First-principles data

| compound | space group | method | result |
|---|---|---|---|
| AgSe | C2/m | optB86b-vdW | conventional cell volume (Z = 8) 376.6 Å³ |
| CsInSnF6 | P312 | r2SCAN | conventional cell volume 206.3 Å³; number of formula units Z 1 |
| Au2SiS4 | C2/m | r²SCAN+rVV10 | conventional cell volume 652.4 Å³; number of formula units Z 4 |
| Ta3Ru4Ge | Pmmm | r2SCAN | conventional cell volume (Z = 1) 121.7 Å³ |
| RhCuAl | P-3m1 | r²SCAN-L | conventional cell volume 78.51 Å³; number of formula units Z 2; volume per atom 13.09 Å³ |
| C4Cl6Ge2O4Ru | P21/c | r²SCAN+rVV10 | conventional cell volume 721.4 Å³; number of atoms in the cell 34 |
| NiMo | P4/mmm | LDA | conventional cell volume (2 atoms) 24.82 Å³; volume per atom 12.41 Å³ |
| Nb3InN | Cmcm | PBEsol | conventional cell volume (Z = 4) 313.8 Å³ |
| AgGeSeS2 | C2/m | r²SCAN+D3(BJ) | conventional cell volume (Z = 4) 460.3 Å³ |
| MgAl2Te4 | Ama2 | r2SCAN | conventional cell volume (28 atoms) 921.6 Å³ |
| B1 AlN | - | r2SCAN | conventional cell volume (Z = 4) 66.23 Å³; volume per atom 8.279 Å³ |
| Cd4SSe2Te | P4/mmm | SG4 | conventional cell volume 182.9 Å³; number of formula units Z 1 |